Calculated properties

HSE run on MgCd4S3Te2 (R3m), -1.5% uniaxial strain along [0001] finished: theoretical band gap = 1.11 eV
r2SCAN+rVV10 run on rubidium calcium bromide (Rb4Ca3Br10) (I4/mmm) finished: electron density of states mass = 0.38 m_e, effective density of conduction states at 300 K = 6e+18 per cm³, distance to the next conduction band = 0.27 eV, hole mass = 3.5 m_e, hole density of states mass = 4.7 m_e, effective density of valence states at 300 K = 2.6e+20 per cm³
SevenNet-l3i5 (machine-learned potential) run on cesium cobalt oxide (CsCo3O6) (C2/m) finished: bulk modulus = 48 GPa
r2SCAN+rVV10 run on Ta5Ge3 (I4/mcm), (310) surface finished: work function = 4.52 eV
GGA-PBEsol run on KAuTeSe2 (C2/c) (remark: doubtful) finished: static dielectric constant = 17.5
r2SCAN+rVV10 run on TaNi2(110) [I4/mmm] on a CuBr(110) [F-43m] substrate (remark: this method failed a lab check: work of separation) finished: work of separation = 2.02 J/m²
r²SCAN run on Ba-Ag-Zn compound BaAg6Zn2 (P4/mmm) finished: volume = 20.7 Å³/atom
r2SCAN with HSE06 band edges run on Cu2MgSiSeS3 (Cm), Cu vacancy, in the growth that favours it most finished: formation energy with Fermi level at valence band top (charge 0) = 1.27 eV, formation energy with Fermi level at valence band top (charge -1) = 1.44 eV